Computed values

Sc2Rh4Cu2B in I4/mmm / PBEsol / elastic constant C33: 263.4 GPa / elastic constant C44: 63.31 GPa / Poisson's ratio (Voigt–Reuss–Hill average): 0.332 / longitudinal wave velocity of the polycrystalline aggregate: 5.710 km/s / S-wave velocity of the polycrystalline material: 2.864 km/s / elastic-constant Debye temperature TD: 403.0 K
Cd3Zn3S2Se4 in P3m1, uniaxial strain ∥ [1-100]: -1.6% / PET-OMat-S (machine-learned potential) (remark: without LO-TO splitting) / highest phonon wavenumber at q = 0 (without LO–TO splitting): 300 cm^-1
Ca3Au2Zn2Sb4 in P-3m1, -2.4% biaxial strain in the (0001) plane / PET-MAD-S 1.6 (machine-learned potential) / strain energy: 13.38 meV atom⁻¹ / average in-plane stress (σxx + σyy)/2 (tensile > 0): -3.562 GPa
Ti2Co4GaGe in R-3m / r2SCAN / L* value: 79 / redness (a*): -1 / CIELAB b* (+ yellow, − blue): -4 / C*: 5
CaBePu2N4 in Cmcm / r2SCAN / saturation magnetic polarisation Js: 0.86 T / spin polarization at the Fermi level: 100 %
CdZnSeTe in I2_12_12_1, external pressure of 6 GPa / Stillinger-Weber (force field) / lowest optical-branch frequency at the BZ center (negative for an imaginary mode): 94.07 cm^-1
Ti6PdAl3 in P2_1/m / r2SCAN / Ti-3d N(EF) per eV per Ti atom: 0.79 / Pd-4d N(EF) per eV per Pd atom: 0.19 / Al-3p N(EF) per eV per Al atom: 0.20
3R-WSe2 in R3m, +1% biaxial strain in the (0001) plane / r2SCAN+D3(BJ) / strain energy: 2.917 meV atom⁻¹ / average in-plane stress (σxx + σyy)/2 (tensile > 0): 2.309 GPa
monoclinic In2Ge2O7(010) deposited on cubic ScN(100) / r2SCAN+rVV10 / work of interfacial separation: 1.68 J m⁻² / minimum interfacial distance: 2.16 angstrom / interfacial dipole: 0.63 eV
cubic NaClO3 / LAK / formation energy per atom: -0.8 eV per atom; vs measured: formation enthalpy -83.6 kcal/mol, or -0.7251 eV/atom
CdZnSe2 in P-4m2 / r2SCAN+rVV10 and r2SCAN (remark: signs depend on the cell's orientation) / piezoelectric modulus e15: -0.17 C m⁻² / piezoelectric modulus e31: -0.12 C m⁻²
RbYS2 in R-3m, electron carriers / r2SCAN with spin–orbit coupling / (PF/τ)_max (300 K): 12 ×10¹⁰ W/(m K² s) / (PF/τ)_max (600 K): 33 ×10¹⁰ W/(m K² s) / (PF/τ)_max (900 K): 59 ×10¹⁰ W/(m K² s)
Pb2BiNbO6 in R3 / LDA / calculated band gap Eg: 2.1 eV
C15H12BrFN2O4 in P1 / r2SCAN with spin–orbit coupling / r2SCAN+SOC band gap: 2.89 eV
RuReO4 in Pnc2, double counting: following, bands: r2scan, kelvin: 600 / r2SCAN+DMFT at 600 K / relative DMFT spectral weight of the magnetic ions at the poorer gap edge (taken as 0 for no gap or a gap set by a wide band): 0.00 %
tavorite-type Li2FeV(PO4)2F2 / r2SCAN+U / formation energy per atom: -2.6 eV per atom